First-principles data

crystal & space group & functional & result \\
\hline
GaPd$_{4}$La$_{2}$P$_{3}$ & P$\bar{4}$m2, no. 115 & r²SCAN & elastic constant C$_{11}$ 183 GPa; elastic constant C$_{12}$ 80.6 GPa; elastic constant C$_{13}$ 109 GPa; elastic constant C$_{33}$ 170 GPa; elastic constant C$_{44}$ 55.2 GPa; elastic constant C$_{66}$ 39.9 GPa \\
MgMnO$_{5}$P & Cc, no. 9 & r2SCAN+U & elastic constant C$_{46}$ -6.5 GPa \\
In$_{2}$Ag$_{3}$Y$_{4}$ & C2/m, no. 12 & r²SCAN & elastic constant C$_{46}$ -0.6 GPa \\
TiRhGa5 & P4/mmm & r²SCAN & elastic constant C$_{11}$ 194 GPa; elastic constant C$_{12}$ 56.4 GPa; elastic constant C$_{13}$ 96.2 GPa; elastic constant C$_{33}$ 195 GPa; elastic constant C$_{44}$ 47.6 GPa; elastic constant C$_{66}$ 27.3 GPa \\
ZnCdSe$_{2}$ & Cm, no. 8 & r2SCAN+rVV10 & elastic constant C$_{46}$ 6.7 GPa \\
CuPtYCa & Amm2, no. 38 & r²SCAN & elastic constant C$_{11}$ 112 GPa; elastic constant C$_{12}$ 64.3 GPa; elastic constant C$_{13}$ 55.6 GPa; elastic constant C$_{22}$ 97.0 GPa; elastic constant C$_{23}$ 45.7 GPa; elastic constant C$_{33}$ 89.5 GPa \\
hafnium zirconate & P2$_{1}$, no. 4 & r²SCAN & elastic constant C$_{44}$ 88.8 GPa; elastic constant C$_{55}$ 129 GPa; elastic constant C$_{66}$ 91.7 GPa; elastic constant C$_{15}$ 4.0 GPa; elastic constant C$_{25}$ 0.8 GPa; elastic constant C$_{35}$ 0.1 GPa \\
Al$_{5}$Pd$_{2}$Ba & Immm, no. 71 & r²SCAN & elastic constant C$_{11}$ 145 GPa; elastic constant C$_{12}$ 53.9 GPa; elastic constant C$_{13}$ 30.5 GPa; elastic constant C$_{22}$ 153 GPa; elastic constant C$_{23}$ 46.4 GPa; elastic constant C$_{33}$ 108 GPa \\
K$_{3}$H$_{3}$F$_{2}$S$_{2}$O$_{8}$ & C2, no. 5 & r²SCAN & elastic constant C$_{11}$ 41.4 GPa; elastic constant C$_{12}$ 21.4 GPa; elastic constant C$_{13}$ 12.7 GPa; elastic constant C$_{22}$ 40.1 GPa; elastic constant C$_{23}$ 17.7 GPa; elastic constant C$_{33}$ 33.5 GPa \\
MgMnVP$_{2}$O$_{8}$F$_{2}$ & P1, no. 1 & r2SCAN+U & elastic constant C$_{44}$ 59.9 GPa; elastic constant C$_{55}$ 46.0 GPa; elastic constant C$_{66}$ 44.9 GPa; elastic constant C$_{14}$ -5.5 GPa; elastic constant C$_{15}$ -8.9 GPa; elastic constant C$_{16}$ 0.7 GPa \\
Al$_{7}$Fe$_{5}$Zr & Imm2, no. 44 & r²SCAN & elastic constant C$_{44}$ 70.8 GPa; elastic constant C$_{55}$ 68.3 GPa; elastic constant C$_{66}$ 80.5 GPa \\
Pt$_{4}$Mg$_{4}$La$_{3}$ & Immm, no. 71 & r²SCAN & elastic constant C$_{11}$ 117 GPa; elastic constant C$_{12}$ 72.5 GPa; elastic constant C$_{13}$ 66.4 GPa; elastic constant C$_{22}$ 106 GPa; elastic constant C$_{23}$ 49.3 GPa; elastic constant C$_{33}$ 99.5 GPa \\